Calculated properties

With DFT-LDA, we obtain for Ga2SbP [P-4m2] an E_mix (ref. GaSb and GaP, both F-43m) of 70.66 meV atom⁻¹.